{"formula": "CaCo7O12", "sg": "Im-3", "xc": "HLE17", "remark": "not the ground state", "total magnetic moment per formula unit [μB]": 12.85}
{"formula": "Cs4Sn3I2Br10", "sg": "C2/m", "xc": "r²SCAN", "total magnetic moment [μB/formula unit]": 0.00}
{"formula": "PbIn15O24", "sg": "R-3", "xc": "HSE06", "magnetic moment [μB/formula unit]": 0.00}
{"formula": "Ba5SrMg2Si4O16", "sg": "P2/c", "xc": "PBE0", "magnetic moment per formula unit [μB]": 0.00}
{"formula": "Th2ZrPt3Sn3", "sg": "Cm", "xc": "r²SCAN", "magnetic moment [μB per formula unit]": 0.00}
{"formula": "Cu3Au4Al7O14", "sg": "R-3m", "xc": "r²SCAN", "total spin moment per formula unit [μB]": 0.00}
{"formula": "CuGaAl2Si2O10", "sg": "Pca21", "xc": "r²SCAN", "magnetic moment per formula unit [μB]": 0.00}
{"formula": "Ti6VO12", "sg": "P1", "xc": "r2SCAN+U", "net moment per formula unit [μB]": 5.00}
{"formula": "TaN2", "sg": "Cmcm", "xc": "r²SCAN", "total magnetic moment [μB/formula unit]": 0.00}
{"formula": "SnSe2S", "sg": "P21/m", "xc": "r2SCAN+rVV10", "total spin moment per formula unit [μB]": 0.00}
{"formula": "ZrIn2", "sg": "Cmmm", "xc": "r²SCAN", "total spin moment per formula unit [μB]": 0.00}
{"formula": "BiSbTe4", "sg": "P3m1", "xc": "r²SCAN", "magnetic moment per formula unit [μB]": 0.00}
{"formula": "ZrSnO4", "sg": "P2/c", "xc": "HSE06", "magnetic moment [μB/formula unit]": 0.00}
{"formula": "GaMo3O6", "sg": "R-3m", "xc": "r²SCAN", "magnetic moment per formula unit [μB]": 0.00}
{"formula": "Tl5InS3", "sg": "P3", "xc": "r2SCAN+rVV10", "net moment per formula unit [μB]": 0.00}
{"formula": "Li2CuAlSi2", "sg": "P-4m2", "xc": "r²SCAN", "net moment [μB/formula unit]": 0.00}
{"formula": "CPN3", "sg": "R32", "xc": "r2SCAN+rVV10", "magnetic moment [μB/formula unit]": 0.00}
{"formula": "CaHfMoO6", "sg": "P21212", "xc": "r2SCAN+rVV10", "magnetic moment [μB/formula unit]": 0.00}
{"formula": "SrYPd6", "sg": "P4/mmm", "xc": "r²SCAN", "magnetic moment [μB/formula unit]": 0.00}
{"formula": "AuFeOS", "sg": "R3m", "xc": "rev-vdW-DF2", "remark": "another spin order may be lower", "M_tot [μB per formula unit]": 2.01}
{"formula": "KDyTe2", "sg": "R-3m", "xc": "optB86b-vdW", "remark": "4f moments left out", "total magnetic moment per formula unit [μB]": 0.00}
{"formula": "TaNb2ReOs2", "sg": "P-3m1", "xc": "r²SCAN", "magnetic moment [μB per formula unit]": 0.00}
{"formula": "TbAlB4", "sg": "P6/mmm", "xc": "r²SCAN", "remark": "4f moments left out", "magnetic moment per formula unit [μB]": 0.00}
{"formula": "Pd7Se", "sg": "Fm-3m", "xc": "HSE06", "magnetic moment [μB/formula unit]": 2.47}
{"formula": "Li2PtH6", "sg": "Fm-3m", "xc": "r2SCAN+rVV10", "total magnetic moment [μB/formula unit]": 0.00}
{"formula": "SnP2Se6", "sg": "C2", "xc": "r2SCAN+rVV10", "magnetic moment [μB/formula unit]": 0.00}
{"formula": "MnFe5Al4", "sg": "Pmmm", "xc": "r²SCAN", "magnetic moment [μB per formula unit]": 0.00}
{"formula": "LiSi2P5", "sg": "C2/m", "xc": "r2SCAN+rVV10", "total spin moment per formula unit [μB]": 0.00}
{"formula": "Ca5Rh9B2Bi2", "sg": "P-6m2", "xc": "r²SCAN", "total spin moment [μB/formula unit]": 0.00}
{"formula": "Li2CdBr4", "sg": "I-42m", "xc": "r2SCAN+rVV10", "magnetic moment per formula unit [μB]": 0.00}
{"formula": "B5As3S3", "sg": "Pna21", "xc": "r2SCAN+rVV10", "magnetic moment [μB/formula unit]": 0.00}
{"formula": "Rb5O", "sg": "P4/mbm", "xc": "optB86b-vdW", "magnetic moment [μB per formula unit]": 0.00}